Computed values

| compound | symmetry | case | method | result |
|---|---|---|---|---|
| Pd12Au3Al | P4/mmm, No. 123 | - | r²SCAN | field gradient Vzz (Al) -0.43 ×10²¹ V/m²; field gradient's asymmetry (Al) 0.00; quadrupole coupling size (Al) 1.52 MHz; highest NQR line (Al) 0.457 MHz |
| Ba2InSbSe5 | Cmc2_1, No. 36 | - | r²SCAN+rVV10 | mean electron effective mass 0.25 m_e |
| 1T''-NbTe2 | - | (010) biaxial strain, ε∥ = +4.5%, ε⊥ = 0 | MACE-MPA-0 (machine-learned potential) | energy relative to the unstrained cell 20.99 meV/atom; mean in-plane stress, positive in tension 2.138 GPa |
| O in place of N at the interface of In0.25Ga0.75N on GaN(0001) | - | 2.85×10¹⁴ per cm² | r²SCAN | energy relative to the main interface site (in place of N, in the interior of GaN) 0.49 eV; energy relative to the main interface site (in place of N, in the sixth atomic layer of GaN) 0.45 eV; energy relative to the main interface site (in place of N, in the fourth atomic layer of GaN) 0.41 eV; energy relative to the main interface site (in place of N, in the second atomic layer of GaN) 0.32 eV; energy relative to the main interface site (in place of N, in the first atomic layer of In0.25Ga0.75N) 0.00 eV; energy relative to the main interface site (in place of N, in the interior of In0.25Ga0.75N) -0.01 eV |
| RbBa7Sr8O16 | C2/m, No. 12 | - | r²SCAN0 | largest atomic moment 0.25 μB; magnetisation 0.02 T |
| MgGe(PO4)2 | C2/m, No. 12 | - | r²SCAN | bulk modulus 101 GPa |
| delta-Y2S3 | - | conduction electrons | HSE06 + spin-orbit coupling | Seebeck coefficient at 900 K (doping 1e+18 per cm³) -604 μV/K; Seebeck coefficient at 900 K (doping 1e+19 per cm³) -406 μV/K; Seebeck coefficient at 900 K (doping 1e+20 per cm³) -217 μV/K; Seebeck coefficient at 900 K (doping 1e+21 per cm³) -68 μV/K |
| Sr2PtCu3Sn4 | P-4m2, No. 115 | - | r²SCAN | density 7.67 g/cm³ |
| V6PtGe | Pm-3, No. 200 | - | r²SCAN | mean interband ε2 from 800 to 2500 nm 54 |
| PdNiGe | P4/nmm, No. 129 | (110)-plane biaxial strain: +1.5% | PBEsol | lowest optical phonon at the zone centre (negative if imaginary) 92.74 cm⁻¹ |
| Rb4B9S9 | P-1, No. 2 | (1-10)-oriented surface, S termination above Rb | r²SCAN | outer atoms move out from slab middle (S) -0.16 Å |
| La2IrAgZn | P21/m | (10-1) surface, ending in LaAg over La | r²SCAN | work function 2.8 eV |
| MnU2N3 | Immm, No. 71 | - | r²SCAN | reflectance (450 nm) 35 %; reflectance (550 nm) 38 %; reflectance (633 nm) 37 %; reflectance (650 nm) 37 % |
| cubic CdSe(110) on a chalcopyrite CuInTe2(110) substrate | - | - | r²SCAN+rVV10 | work of separation 0.91 J/m²; shortest distance across 2.40 Å; interface dipole 0.15 eV |
| TaMo2CrN2 | P4mm | neutral Cr vacancy, 24-atom cell, from the pure elements | PET-OMat-S (machine-learned potential) | formation energy 0.6 eV |
| CuAl3As2S2 | P-4m2, No. 115 | - | HISS | calculated band gap 2.7 eV |